{"formula": "film of W₂B on ZnO (0001)", "xc": "r²SCAN with HSE06 band edges", "remark": "this method failed its lab check", "electron Schottky barrier [eV]": -0.94, "hole Schottky barrier [eV]": 3.44}
{"formula": "film of Y₃Ge₅ on BeTe (001)", "xc": "r²SCAN with HSE06 band edges", "remark": "this method failed a lab check: a barrier's change between two contacts on one III–V crystal; this method failed a lab check: a barrier's change between two nitrides or other such compounds on Si or Ge", "electron Schottky barrier [eV]": 2.02, "hole Schottky barrier [eV]": 0.390}
{"formula": "Zr₀.₈Ga₀.₂O₁.₉ in contact with GaN", "xc": "r²SCAN with hybrid band edges", "remark": "a learned potential made the glass; this method failed a lab check: barrier for electrons", "conduction band discontinuity (insulator relative to the semiconductor) [eV]": 1.258}
{"formula": "film of YSn₃ on AlGaN₂ (0001̄)", "xc": "r²SCAN with HSE06 band edges", "remark": "this method failed its lab check", "electron Schottky barrier [eV]": 1.69, "hole Schottky barrier [eV]": 2.50}
{"formula": "Au (001) on a MgTiO₃ (101̄4) substrate", "xc": "r²SCAN+rVV10 with HSE06 band edges", "electron Schottky barrier [eV]": 1.70}
{"formula": "Fm-3m ThP(100) on R-3m CuAlO2(01-12)", "xc": "r²SCAN+rVV10 with HSE06 band edges", "remark": "this method failed a lab check: a barrier's change between two metals on one substrate", "electron Schottky barrier [eV]": 0.82, "hole Schottky barrier [eV]": 2.68}
{"formula": "Ga₀.₆Ti₀.₄O₁.₇ in contact with 4H-SiC", "xc": "r²SCAN with hybrid band edges", "remark": "a learned potential made the glass; this method failed a lab check: barrier for electrons", "conduction band discontinuity (insulator relative to the semiconductor) [eV]": -0.153}
{"formula": "amorphous ScTaO4 on 4H-SiC", "xc": "r²SCAN with hybrid band edges", "remark": "a learned potential made the glass; this method failed a lab check: barrier for electrons", "conduction band discontinuity (insulator relative to the semiconductor) [eV]": 0.442}
{"formula": "I4/m Ti4O5(100) on P63cm YInO3(10-10)", "xc": "r²SCAN+rVV10 with HSE06 band edges", "remark": "this method failed a lab check: a barrier's change between two metals on one substrate", "electron Schottky barrier [eV]": 0.02, "hole Schottky barrier [eV]": 3.55}
{"formula": "F4̄3m AlP (110) with a C2 Ni₅Ge₃ (001) overlayer", "xc": "r²SCAN+rVV10 with HSE06 band edges", "remark": "this method failed a lab check: a barrier's change between two metals on one substrate", "electron Schottky barrier [eV]": 0.82, "hole Schottky barrier [eV]": 1.44}
{"formula": "P6₃/mmc ScAl₃C₃ (0001) with a P6₃/mcm Zr₅Ge₃ (101̄0) overlayer", "xc": "r²SCAN+rVV10 with HSE06 band edges", "remark": "this method failed a lab check: a barrier's change between two metals on one substrate", "electron Schottky barrier [eV]": 0.165, "hole Schottky barrier [eV]": 0.565}
{"formula": "Pmc2₁ InGaN₂ (010) [wurtzite (10-10)] with a Pmmn CuTe (001) overlayer", "xc": "r²SCAN+rVV10 with HSE06 band edges", "remark": "this method failed a lab check: a barrier's change between two metals on one substrate", "electron Schottky barrier [eV]": 0.69, "hole Schottky barrier [eV]": 0.90}